a learned potential, on slabs that it relaxed and DFT didn't predicts that stannite Cu2HgSnTe4 (face: (0 0 1)) has a mean surface energy γ of the equilibrium morphology (slabs relaxed by ML force field, not by DFT) of 0.46 J m⁻², an area fraction of the dominant facet family in the Wulff shape (MLIP-relaxed slabs, no DFT relaxation) of 24 %, a flatness of the Wulff polyhedron based on surface slabs relaxed only with a machine-learned force field of 1.21, an equilibrium morphology elongation (slabs optimised with an ML potential, not with DFT) of 1, an ECS sphericity from MLFF-relaxed slabs without DFT relaxation of 0.96 and a proportion of the equilibrium habit covered by {001} faces, based on MLP-relaxed slabs without DFT re-relaxation of 20 %.
a learned potential, on slabs that it relaxed and DFT didn't gives CsRb3V4F12 (P63/mmc) a mean surface energy γ of the equilibrium morphology (slabs relaxed by ML force field, not by DFT) of 0.48 J m⁻², an area fraction of the dominant facet family in the Wulff shape (MLIP-relaxed slabs, no DFT relaxation) of 37 %, a flatness of the Wulff polyhedron based on surface slabs relaxed only with a machine-learned force field of 1, an equilibrium morphology elongation (slabs optimised with an ML potential, not with DFT) of 2.33 and an ECS sphericity from MLFF-relaxed slabs without DFT relaxation of 0.86.
a learned potential, on slabs that it relaxed and DFT didn't gives calcium rhenium oxide (CaRe2O8) (P-3m1, #164) (face: (0 0 1)) a mean surface energy γ of the equilibrium morphology (slabs relaxed by ML force field, not by DFT) of 0.28 J m⁻², an area fraction of the dominant facet family in the Wulff shape (MLIP-relaxed slabs, no DFT relaxation) of 42 %, a flatness of the Wulff polyhedron based on surface slabs relaxed only with a machine-learned force field of 2.31, an equilibrium morphology elongation (slabs optimised with an ML potential, not with DFT) of 1, an ECS sphericity from MLFF-relaxed slabs without DFT relaxation of 0.80 and a proportion of the equilibrium habit covered by {001} faces, based on MLP-relaxed slabs without DFT re-relaxation of 36.9 %.